crystal; symmetry; method; remark; result
Pa2Ni9P; No. 160; r2SCAN; -; total magnetic moment 0.00 μB per formula unit
HfVP; Pnma; r2SCAN; -; total magnetic moment 0.00 μB/formula unit
TcTe7S4O28; No. 1; r2SCAN+rVV10; the magnetic order is undecided; M_tot per f.u. 3.00 μ_B
NaInFe4O8; No. 216; PBEsol; "not the ground state; doubtful"; M_tot per f.u. 17.04 μ_B
Pt2Co5Al7; No. 10; BEEF-vdW; another spin order may be lower; total spin moment per formula unit 2.65 μB
Sc6Ni2Ru; No. 140; r2SCAN; the magnetic order is undecided; total magnetic moment 0.00 μB per formula unit
Ti6Ni17Ge7; No. 107; r2SCAN; -; net moment 0.00 μB/formula unit
NaOsO3; Pnma; r2SCAN+D3; in its own antiferromagnetic order; total magnetic moment per formula unit 0.00 μB
Sr2LaNi3O7; No. 25; PBE+U; another spin order may be lower; total magnetic moment 5.00 μB per formula unit
NiCo6Al; No. 123; LDA; another spin order may be lower; magnetic moment 8.49 μB/formula unit
MgTa6O16; No. 25; r2SCAN; -; total spin moment 0.00 μB/formula unit
Hg2TaNbO6; No. 46; r2SCAN; -; total magnetic moment 0.00 μB per formula unit
Tl2Cu2O3; No. 12; r2SCAN+rVV10; -; magnetic moment 0.00 μB/formula unit
Bi2NbO5Cl; No. 8; HSE06+D3; -; magnetic moment per formula unit 0.00 μB
Li2MoNF5; No. 2; r2SCAN; -; net moment per formula unit 0.00 μB
Hf2PSe2; No. 166; r2SCAN; -; magnetic moment 0.00 μB per formula unit
NaLiBa2F6; No. 225; r2SCAN0; -; net moment per formula unit 0.00 μB
AlCo2Ni; No. 123; r2SCAN+rVV10; other calculations of this phase find no net moment; total magnetic moment 3.13 μB per formula unit
Y3AsTe3; I4132; r2SCAN+rVV10; -; total spin moment 0.00 μB per formula unit
NaZr3N3H; No. 221; r2SCAN; -; total spin moment 0.00 μB per formula unit
Ba2La2O5; Pnma; HSE06; -; magnetic moment 0.00 μB per formula unit
Co3ZnGa3; Pmm2; r2SCAN; -; net moment 0.05 μB/formula unit
CuMnCl4; No. 14; r2SCAN+rVV10; -; magnetic moment 0.00 μB per formula unit
NiFe; P-6m2; WC; -; total magnetic moment 3.19 μB per formula unit